Computed values

formula	symmetry	system	method	result
CsKLi$_2$Te$_2$	P$\bar{3}$m1, #164	-	PET-OMAD-S+D3(BJ) (machine-learned potential)	lowest optical phonon at the zone centre (negative if imaginary) 57.06 cm⁻¹
InB$_5$P$_3$As$_3$	Cm, #8	-	SevenNet-0 (machine-learned potential)	lowest optical phonon at the zone centre (negative if imaginary) 35.24 cm⁻¹
BaPtSe	P6$_3$/mmc, #194	-	PBEsol	lowest optical phonon at the zone centre (negative if imaginary) 49.75 cm⁻¹
B2Al4P5As	P3m1	+1.5% biaxial strain in the (0001) plane, other dimensions held	CHGNet 0.3.0 (machine-learned potential)	lowest optical phonon at the zone centre (negative if imaginary) 19.82 cm⁻¹
NiAgIn$_4$	P4/mmm, #123	-	HSE06	lowest optical phonon at the zone centre (negative if imaginary) 69.54 cm⁻¹
kesterite copper zinc germanium sulfide	-	(100) plane strained biaxially by +2%	HSE06	lowest optical phonon at the zone centre (negative if imaginary) 77.27 cm⁻¹
Ga$_2$AlN$_2$P	P3m1, #156	-	HSE06	lowest optical phonon at the zone centre (negative if imaginary) 94.94 cm⁻¹
aluminum sulfide	C2/m, #12	(001) plane strained biaxially by -2%	HSE06+D3(BJ)	lowest optical phonon at the zone centre (negative if imaginary) 45.90 cm⁻¹
Cu2InScO4	P2/m	-	r²SCAN	lowest optical phonon at the zone centre (negative if imaginary) 45.17 cm⁻¹; mean lattice thermal conductivity at 300 K 19.67 W/(m K); mean lattice thermal conductivity at 300 K with a single isotope of each element 20.06 W/(m K)
HgSbAs	P3m1, #156	-	PET-OMAD-S (machine-learned potential)	lowest optical phonon at the zone centre (negative if imaginary) 68.45 cm⁻¹
molybdenum dinitride	P$\bar{6}$m2, #187	-	PBEsol	lowest optical phonon at the zone centre (negative if imaginary) 574.6 cm⁻¹; mean lattice thermal conductivity at 300 K 156.3 W/(m K); lattice thermal conductivity across the c axis at 300 K 146.9 W/(m K); mean lattice thermal conductivity at 300 K with a single isotope of each element 214.2 W/(m K)
Co4CuAgAl2	Cmmm	-	r²SCAN	lowest optical phonon at the zone centre (negative if imaginary) 98.09 cm⁻¹